Calculated properties

With r²SCAN+rVV10, we obtain for trigonal PuBaRbCl6 (P-31c) a distance to the next valence band of its spin of 0.00 eV and a distance to the valence top of the other spin of 2.54 eV.
With r²SCAN, we obtain for triclinic AuZnAg2F6 (P-1) a distance to the next valence band of its spin of 0.03 eV.
With r²SCAN, we obtain for Y6CrSi2S14 (P1) a distance to the next valence band of its spin of 1.28 eV.
Calculations on tetragonal Cu2YGdO2Se2 (P4mm) with r²SCAN yield a distance to the next valence band of its spin of 0.00 eV.
Calculations on cubic PuBa2NaO6 (Fm-3m) with r²SCAN yield a distance to the next valence band of its spin of 0.00 eV.
Calculations on monoclinic PdLiKF5 (C2/c) with r²SCAN yield a distance to the next valence band of its spin of 1.31 eV.
Calculations on FeHfF6 (P-1) with r²SCAN+U yield a distance to the next valence band of its spin of 2.10 eV.
With r²SCAN+U, we obtain for monoclinic TiCoBi2O6 (P2_1/c) a distance to the next valence band of its spin of 0.10 eV.
Calculations on triclinic Mn8O10Cl3 (P1) with r²SCAN+U yield a distance to the next valence band of its spin of 0.02 eV.
Calculations on triclinic Mn2Cu3O8 (P-1) with r²SCAN+U yield a distance to the next valence band of its spin of 0.01 eV.
With r²SCAN+rVV10, we obtain for orthorhombic Mn3Fr2S4 (Ibam) a distance to the next valence band of its spin of 0.02 eV.
With r²SCAN+U, we obtain for orthorhombic CoLiK2F6 (Immm) a distance to the next valence band of its spin of 0.03 eV.
With r²SCAN+U, we obtain for tetragonal CoRa3O5 (I4/mcm) a distance to the next valence band of its spin of 0.00 eV.
Calculations on monoclinic MoFeO4 (P2_1/c) with r²SCAN+U yield a distance to the next valence band of its spin of 0.00 eV.
Calculations on monoclinic AlMnF5 (C2/c) with r²SCAN+U yield a distance to the next valence band of its spin of 0.65 eV.
With r²SCAN+U+rVV10, we obtain for Cr3TeI6Cl (P3m1) a distance to the next valence band of its spin of 0.00 eV.
With r²SCAN+rVV10, we obtain for tetragonal Re2Tl3OBr10 (I4/mmm) a distance to the next valence band of its spin of 0.14 eV.
Calculations on Cu3Nb2O8 (P-1) with r²SCAN yield a distance to the next valence band of its spin of 0.07 eV.
With r²SCAN, we obtain for orthorhombic V2Sr3H2O5 (Immm) a distance to the next valence band of its spin of 0.00 eV.
With r²SCAN+rVV10, we obtain for Gd2SnI2 (P-3m1) a distance to the next valence band of its spin of 0.00 eV.
Calculations on Cs4Pa3PuS12 (Im-3m) with r²SCAN+rVV10 yield a distance to the next valence band of its spin of 0.00 eV.
With r²SCAN+rVV10, we obtain for Tl3Sc2USe6 (C2/m) a distance to the next valence band of its spin of 0.00 eV.